First-principles data

Y2Ti4Co3N3 (yttrium titanium cobalt nitride) (C2/c, No. 15) | r2SCAN | magnetic moment: 0.00 Bohr magnetons per atom
CrNi14Cu intermetallic (P4/mmm, No. 123) | r2SCAN | magnetic moment: 0.36 Bohr magnetons per atom
Sc2TiS4 (scandium titanium sulfide) (Cmmm, No. 65), cell parameters taken from Sc2HfS4 | PBEsol+SOC | magnetic moment: 0.08 Bohr magnetons per atom
TiCoSn intermetallic (P-62m, No. 189) | PBEsol | magnetic moment: 0.14 Bohr magnetons per atom; vs expt.: TiCoSn (C1_b half-Heusler, F-43m): saturation moment per atom = 0.119 μB
MgMnSn (P4/nmm), spins alternating (100) planes | PBEsol | magnetic moment: 0.00 Bohr magnetons per atom
MnFeZn2 (I4/mmm), at 3 GPa | LDA | magnetic moment: 1.20 Bohr magnetons per atom
Li7W5O16 (lithium tungsten oxide) (P1, No. 1) | r²SCAN+U | magnetic moment: 0.00 Bohr magnetons per atom
Mn3Sn (P63/mmc), +1.2% shear strain between [0001] and [1-100] | HISS | magnetic moment: 2.80 Bohr magnetons per atom